Computed values

When CB electrons in BaY₂Si₃O₁₀ (space group P2₁/m) is calculated with HSE06 + SOC, the thermopower at 900 K for a doping level of 1e+18 cm⁻³ is -538 uV/K, the thermopower at 900 K for a doping level of 1e+19 cm⁻³ is -341 uV/K and the thermopower at 900 K for a doping level of 1e+20 cm⁻³ is -158 uV/K.

When hole transport in ZrTeO₅ (space group C2/c) is calculated with r2SCAN + SOC, the thermopower at 900 K for a doping level of 1e+18 cm⁻³ is 756 uV/K, the thermopower at 900 K for a doping level of 1e+19 cm⁻³ is 558 uV/K, the thermopower at 900 K for a doping level of 1e+20 cm⁻³ is 361 uV/K and the thermopower at 900 K for a doping level of 1e+21 cm⁻³ is 180 uV/K.

When holes in Ba3SrTa2O9 (space group P-3m1) is calculated with r2SCAN + SOC, the thermopower at 900 K for a doping level of 1e+18 cm⁻³ is 858 uV/K, the thermopower at 900 K for a doping level of 1e+19 cm⁻³ is 660 uV/K, the thermopower at 900 K for a doping level of 1e+20 cm⁻³ is 462 uV/K and the thermopower at 900 K for a doping level of 1e+21 cm⁻³ is 263 uV/K.

We ran HSE06 + SOC on holes in Ba2TeO5 (space group C2/c) (remark: The holes are so heavy that they may hop rather than move in bands, which the calculation assumes) and found that its thermopower at 900 K for a doping level of 1e+18 cm⁻³ is 860 uV/K, its thermopower at 900 K for a doping level of 1e+19 cm⁻³ is 662 uV/K, its thermopower at 900 K for a doping level of 1e+20 cm⁻³ is 463 uV/K and its thermopower at 900 K for a doping level of 1e+21 cm⁻³ is 265 uV/K.

We ran r2SCAN + SOC on hole transport in ordered SnTe₀.₂Se₀.₈ (space group C2/m) (remark: The undoped crystal's own electrons and holes change the coefficient by 10 μV/K or more up to 10¹⁸ per cm³ at 300 K, up to 10¹⁹ at 600 K and up to 10²⁰ at 900 K, and the second set's often at heavier doping and lower temperature too. Those values, of which some even have their sign reversed, hang on the gap, and on giving electrons and holes the same relaxation time. r2SCAN usually makes a gap too narrow. HSE06 gives these bands a gap of 0.14 eV) and found that its thermopower at 900 K for a doping level of 1e+18 cm⁻³ is 4 uV/K, its thermopower at 900 K for a doping level of 1e+19 cm⁻³ is 34 uV/K, its thermopower at 900 K for a doping level of 1e+20 cm⁻³ is 163 uV/K and its thermopower at 900 K for a doping level of 1e+21 cm⁻³ is 91 uV/K.

When holes in MgS2O7 (space group P-1) is calculated with HSE06 + SOC (remark: The holes are so heavy that they may hop rather than move in bands, which the calculation assumes), the thermopower at 900 K for a doping level of 1e+18 cm⁻³ is 802 uV/K, the thermopower at 900 K for a doping level of 1e+19 cm⁻³ is 604 uV/K, the thermopower at 900 K for a doping level of 1e+20 cm⁻³ is 405 uV/K and the thermopower at 900 K for a doping level of 1e+21 cm⁻³ is 204 uV/K.

When CB electrons in La₂MgZnS₅ (space group Cmc2₁) is calculated with r2SCAN + SOC, the thermopower at 900 K for a doping level of 1e+18 cm⁻³ is -599 uV/K, the thermopower at 900 K for a doping level of 1e+19 cm⁻³ is -401 uV/K, the thermopower at 900 K for a doping level of 1e+20 cm⁻³ is -209 uV/K and the thermopower at 900 K for a doping level of 1e+21 cm⁻³ is -57 uV/K.

We ran HSE06 + SOC on hole transport in Mg₂TaN₃ (space group C2/m) and found that its thermopower at 900 K for a doping level of 1e+18 cm⁻³ is 721 uV/K, its thermopower at 900 K for a doping level of 1e+19 cm⁻³ is 524 uV/K, its thermopower at 900 K for a doping level of 1e+20 cm⁻³ is 333 uV/K and its thermopower at 900 K for a doping level of 1e+21 cm⁻³ is 167 uV/K.

We ran r2SCAN + SOC on electrons in BaGaTaO5 (space group C2/c) and found that its thermopower at 900 K for a doping level of 1e+18 cm⁻³ is -673 uV/K, its thermopower at 900 K for a doping level of 1e+19 cm⁻³ is -476 uV/K, its thermopower at 900 K for a doping level of 1e+20 cm⁻³ is -287 uV/K and its thermopower at 900 K for a doping level of 1e+21 cm⁻³ is -134 uV/K.

We ran HSE06 + SOC on CB electrons in SrMg₅Sb₄ (space group P3̄m1) and found that its thermopower at 900 K for a doping level of 1e+18 cm⁻³ is -362 uV/K, its thermopower at 900 K for a doping level of 1e+19 cm⁻³ is -420 uV/K, its thermopower at 900 K for a doping level of 1e+20 cm⁻³ is -230 uV/K and its thermopower at 900 K for a doping level of 1e+21 cm⁻³ is -58 uV/K.

We ran HSE06 + SOC on CB electrons in CuNbF₆ (space group Fm3̄m) (remark: The electrons are so heavy that they may hop rather than move in bands, which the calculation assumes) and found that its thermopower at 900 K for a doping level of 1e+18 cm⁻³ is -849 uV/K, its thermopower at 900 K for a doping level of 1e+19 cm⁻³ is -693 uV/K, its thermopower at 900 K for a doping level of 1e+20 cm⁻³ is -495 uV/K and its thermopower at 900 K for a doping level of 1e+21 cm⁻³ is -295 uV/K.

We ran r2SCAN + SOC on hole transport in Ga₃AsTeSe₂ (space group Cm) (remark: The undoped crystal's own electrons and holes change the coefficient by 10 μV/K or more up to 10¹⁸ per cm³ at 600 K and up to 10¹⁹ at 900 K, and the second set's often at heavier doping and lower temperature too. Those values, of which some even have their sign reversed, hang on the gap, and on giving electrons and holes the same relaxation time. r2SCAN usually makes a gap too narrow. HSE06 gives these bands a gap of 0.85 eV) and found that its thermopower at 900 K for a doping level of 1e+18 cm⁻³ is -103 uV/K, its thermopower at 900 K for a doping level of 1e+19 cm⁻³ is 302 uV/K, its thermopower at 900 K for a doping level of 1e+20 cm⁻³ is 232 uV/K and its thermopower at 900 K for a doping level of 1e+21 cm⁻³ is 76 uV/K.

When electrons in Li2SiF6 (space group P321) is calculated with HSE06 + SOC, the thermopower at 900 K for a doping level of 1e+18 cm⁻³ is -585 uV/K, the thermopower at 900 K for a doping level of 1e+19 cm⁻³ is -388 uV/K and the thermopower at 900 K for a doping level of 1e+20 cm⁻³ is -200 uV/K.

When CB electrons in TiPtSi (space group Pnma) is calculated with r2SCAN + SOC (remark: The undoped crystal's own electrons and holes change the coefficient by 10 μV/K or more up to 10²⁰ per cm³ at 300 K, up to 10²¹ at 600 K and up to 10²¹ at 900 K, and the second set's often at heavier doping and lower temperature too. Those values, of which some even have their sign reversed, hang on the overlap, and on giving electrons and holes the same relaxation time. HSE06 gives these bands no gap), the thermopower at 900 K for a doping level of 1e+18 cm⁻³ is 3 uV/K, the thermopower at 900 K for a doping level of 1e+19 cm⁻³ is 3 uV/K, the thermopower at 900 K for a doping level of 1e+20 cm⁻³ is -1 uV/K and the thermopower at 900 K for a doping level of 1e+21 cm⁻³ is -38 uV/K.

When CB electrons in In₃AsP₂ (space group Cc) is calculated with r2SCAN + SOC, the thermopower at 900 K for a doping level of 1e+18 cm⁻³ is -287 uV/K and the thermopower at 900 K for a doping level of 1e+19 cm⁻³ is -132 uV/K.

We ran r2SCAN + SOC on CB electrons in Pd₃TlH (space group Pm3̄m) (remark: The undoped crystal's own electrons and holes change the coefficient by 10 μV/K or more up to 10²¹ per cm³ at 300 K, up to 10²¹ at 600 K and up to 10²¹ at 900 K, and the second set's often at heavier doping and lower temperature too. Those values, of which some even have their sign reversed, hang on the overlap, and on giving electrons and holes the same relaxation time. r2SCAN can close a real gap. HSE06 gives these bands no gap) and found that its thermopower at 900 K for a doping level of 1e+18 cm⁻³ is 23 uV/K, its thermopower at 900 K for a doping level of 1e+19 cm⁻³ is 23 uV/K, its thermopower at 900 K for a doping level of 1e+20 cm⁻³ is 22 uV/K and its thermopower at 900 K for a doping level of 1e+21 cm⁻³ is 14 uV/K.